r²SCAN+U run on Mg30CoTiO32 [P4/mmm] finished: energy above the convex hull = 40 meV atom⁻¹, density = 3.74 g/cc
LDA run on LaPd2Al [Pmmn] (remark: doubtful: it includes the strain energy of another functional's geometry) finished: ΔEf = -0.83 eV atom⁻¹
r²SCAN+rVV10 run on ZrB12(100)/LaSn3(100) junction finished: W_sep = 2.08 J m⁻², minimum distance across the interface d_min = 2.34 Å, contact potential difference Φ(ZrB12) − Φ(LaSn3) = 1.66 eV
HSE06 with spin–orbit coupling run on BaPtTeO6 [P312], electrons finished: largest ratio of power factor to scattering time at 300 K with a thermopower of at least 100 μV/K in magnitude = 9.2 ×10¹⁰ W/(m K² s)
r²SCAN+rVV10 run on BiSb3Te6 [R-3m] finished: principal EFG component Vzz at the Bi site = 5.58 ×10²¹ V/m², quadrupole asymmetry parameter for bismuth = 0.00, absolute value of eQV_zz/h at the bismuth nucleus = 56.9 MHz, highest nuclear quadrupole resonance frequency of bismuth = 9.49 MHz, principal EFG component Vzz at the Sb site = 0.65 ×10²¹ V/m², quadrupole asymmetry parameter for antimony = 0.60
r2SCAN run on HfZr5N6 [C2/m] finished: T_lum (film thickness 10 nm) = 65 %, hyperbolic bandwidth = 0.00 eV, average interband contribution to Im(ε) in the 800–2500 nm range = 7.4
HSE06 run on Ag2HgGeSe2Te2 [C2] (remark: doubtful: it includes the strain energy of another functional's geometry) finished: relative energy vs. Fmm2 ordering = -9.722 meV atom⁻¹
r2SCAN run on Sc2Ti2Sb2N [I4/mmm] finished: absolute value of eQV_zz/h at the titanium nucleus = 53.9 MHz, highest nuclear quadrupole resonance frequency of titanium = 11.5 MHz, principal EFG component Vzz at the Sb site = -1.20 ×10²¹ V/m², quadrupole asymmetry parameter for antimony = 0.74, absolute value of eQV_zz/h at the antimony nucleus = 15.7 MHz, highest nuclear quadrupole resonance frequency of antimony = 4.34 MHz